With r2SCAN, we obtain for tetragonal Ba2AgGa4Al3 (P-4m2) an electrons per atom (filled shells, Ga 4p) of 2.5, a band centre from the Fermi level (filled shells, Ga 4p) of -2.57 eV, an electrons per atom (filled shells, Al 3p) of 2.3 and a band centre from the Fermi level (filled shells, Al 3p) of -3.09 eV.